When chalcopyrite CdSnP2 (space group I-42d) is calculated with vdW-DF2, the cell volume per atom is 28.4 Å3/atom. We ran r2SCAN meta-GGA on the potassium iridium platinum germanide KIrPtGe2 (space group I-4m2, no. 119) and found that its potassium electric field gradient (Vzz) is -1.11 ×10²¹ V/m², its EFG asymmetry (K) is 0.00, its magnitude of the K quadrupole coupling constant is 1.62 MHz, its highest nuclear quadrupole resonance frequency of potassium is 0.808 MHz, its germanium electric field gradient (Vzz) is 5.29 ×10²¹ V/m² and its EFG asymmetry (Ge) is 0.58. When the random-alloy phase of TaFeB (space group I4/mcm, no. 140) is calculated with r2SCAN meta-GGA, the ΔHf is -0.25 eV/atom. We ran HSE06+SOC on mobile holes (h⁺) in warwickite MgScO4B and found that its maximum power factor per unit relaxation time (PF/τ) at 300 K is 11 ×10¹⁰ W/(m K² s), its maximum power factor per unit relaxation time (PF/τ) at 600 K is 16 ×10¹⁰ W/(m K² s) and its maximum power factor per unit relaxation time (PF/τ) at 900 K is 17 ×10¹⁰ W/(m K² s). When MgFeGe2O6 (space group C2/c) is calculated with r²SCAN+U, the elastic modulus c44 is 72.9 GPa, the elastic modulus c55 is 65.6 GPa, the elastic modulus c66 is 50.3 GPa, the elastic modulus c15 is 21.8 GPa, the elastic modulus c25 is 27.0 GPa and the elastic modulus c35 is 11.0 GPa. We ran r²SCAN shifted to the HSE06 gap on the potassium indium oxide K3InO3 (space group P-1, no. 2) and found that its energy at which direct absorption first reaches 1 per micrometre is 3.45 eV, its computed absorption threshold measured from the band-gap energy is 0.05 eV, its energy at which direct absorption first reaches 10 per micrometre is 3.99 eV, its direct-transition absorption coefficient α(589 nm) is 0.00 per μm and its ideal solar cell efficiency for a 0.5 μm thick absorber with direct absorption only is 1.4 %. When WPd3Pt4 (space group I4/mmm) is calculated with r2SCAN meta-GGA, the unscreened Drude ħω_p is 4.06 eV, the minimum principal-axis bare plasma energy ħω_p,min is 3.69 eV, the plasmonic figure of merit −ε′/ε″ at 633 nm is 0.48, the total solar absorptance of an opaque surface is 30 %, the T_lum (film thickness 10 nm) is 16 % and the spectral width of the indefinite-permittivity range is 0.00 eV. We ran r2SCAN meta-GGA on intermetallic Ag5Zn4In (space group P4/mmm, no. 123) and found that its real part of the relative permittivity at 633 nm is -16 and its imaginary part of the dielectric constant at a wavelength of 633 nm is 18. We ran r²SCAN+SOC on holes in Y3BiO7 (space group Cmcm) and found that its Seebeck coefficient α for a doping density of 1e+18/cm³ at 600 K is 692 μV K⁻¹, its Seebeck coefficient α for a doping density of 1e+19/cm³ at 600 K is 494 μV K⁻¹, its Seebeck coefficient α for a doping density of 1e+20/cm³ at 600 K is 299 μV K⁻¹ and its Seebeck coefficient α for a doping density of 1e+21/cm³ at 600 K is 126 μV K⁻¹. We ran r²SCAN+rVV10 on AlGaN2 (010) [wurtzite (10-10)] covered by Pt2Ge3 (100) and found that its shortest nearest-neighbour distance across the interface is 1.87 Å and its dipole-induced potential shift at the interface is 0.384 eV. We ran optB88-vdW on intermetallic ZrAu4Ag (space group C2/m, no. 12) (remark: doubtful: it includes the strain energy of another functional's geometry) and found that its ΔHf is -0.32 eV/atom. We ran r2SCAN meta-GGA on intermetallic VW2Ru9 (space group P4/mmm, no. 123) and found that its resistivity–mean free path product along the worst axis is 7.15 ×10⁻¹⁶ Ω m².